Simulation summary

crystal	space group	system	method	remark	result
monoclinic SnGe₂As₃	C2/m, monoclinic	temp. 600 K	r2SCAN+rVV10	-	lattice thermal conductivity (a) 2.0 W/(m K); lattice thermal conductivity (b) 9.6 W/(m K); lattice thermal conductivity (c) 2.7 W/(m K)
orthorhombic TbPdSn	Pnma, orthorhombic	-	DFT-r2SCAN	-	bulk modulus 101 GPa
amorphous hafnium zirconium barium oxide (Hf₀.₇₉Zr₀.₁₅Ba₀.₀₆O₁.₉₄)	-	-	DFT-r2SCAN	a learned potential made the glass	static dielectric constant 19.280
cubic Fr₂NaTlCl₆	Fm3̄m, cubic	-	DFT-HSE06	-	calculated band gap 3.16 eV
triclinic CaBi₆O₄(PO₄)₄	P1̄, triclinic	holes in the valence band	r2SCAN with spin–orbit coupling	-	Seebeck coefficient at 900 K (doping 1e+18 per cm³) 805 μV/K; Seebeck coefficient at 900 K (doping 1e+19 per cm³) 607 μV/K; Seebeck coefficient at 900 K (doping 1e+20 per cm³) 408 μV/K; Seebeck coefficient at 900 K (doping 1e+21 per cm³) 211 μV/K
tetragonal ZrCoZn₅	P4/mmm, tetragonal	-1.6% (001) biaxial strain	MACE-MPA-0 (machine-learned potential)	-	volume 16.1 Å³ per atom
monoclinic NiFeS₄	P2₁/c, monoclinic	-	DFT-r2SCAN	-	bulk over shear modulus 1.15; longitudinal sound speed 7.28 km/s; transverse sound speed 4.62 km/s; mean sound speed 5.09 km/s; Debye temperature 625 K; minimum lattice thermal conductivity 1.6 W/(m K)
monoclinic Bi₂Sb₂STe₅	P2/m, monoclinic	-	rev-vdW-DF2	doubtful: the gap is so narrow that the bands may be crossed or inverted	calculated band gap 0.08 eV
cubic diamond (carbon)	-	nearest-neighbor B_C–Hᵢ pair	DFT-r2SCAN	-	binding energy (positive if they attract) (B_C(-1) + H_i(+1) → B_C–H_i(0)) 2.48 eV; binding energy (positive if they attract) (B_C(-1) + H_i(0) → B_C–H_i(-1)) -0.06 eV; binding energy (positive if they attract) (B_C(-1) + H_i(-1) → B_C–H_i(-2)) -1.12 eV
tetragonal cadmium(II) oxide	I4/mcm, tetragonal	-	DFT-r2SCAN	-	field gradient Vzz (Cd) 9.64 ×10²¹ V/m²; field gradient's asymmetry (Cd) 0.91; field gradient Vzz (O) 2.03 ×10²¹ V/m²; field gradient's asymmetry (O) 0.76; quadrupole coupling size (O) 1.26 MHz; highest NQR line (O) 0.346 MHz
Cr4O3F9	P1	-	r2SCAN+U	-	effective density of valence states at 300 K 5.2e+20 per cm³; distance to the next valence band of its spin 0.06 eV; distance to the valence top of the other spin 1.86 eV
amorphous Ge38In12Te50	-	-	r2SCAN+rVV10	a learned potential made the glass	harmonic heat capacity (100 K) 0.188 J/(g K); harmonic heat capacity (150 K) 0.212 J/(g K); harmonic heat capacity (200 K) 0.222 J/(g K); harmonic heat capacity (250 K) 0.227 J/(g K); harmonic heat capacity (300 K) 0.230 J/(g K); harmonic heat capacity (400 K) 0.233 J/(g K)
tetragonal MgHg₂CdS₄	I4̄2m, tetragonal	(110)-oriented surface, top layer Hg₂S₂, then MgCdS₂, from the bulk band edges	DFT-HSE06	-	surface electron affinity 5.06 eV
tetragonal Mg₅S₃Te₂	I4̄m2, tetragonal	-	MACE-MPA-0 (machine-learned potential)	-	lowest optical phonon at the zone centre (negative if imaginary) 40.84 cm⁻¹
trigonal Ag₄NiCo₂MnO₈	P312, trigonal	-	r2SCAN+U	-	density 7.26 g/cm³; energy above competing phases 3 meV/atom
monoclinic AgCrZrS₄	P2/m, monoclinic	-	DFT-r2SCAN	-	energy above hull 28 meV/atom; cohesive energy 4.57 eV/atom; density 4.37 g/cm³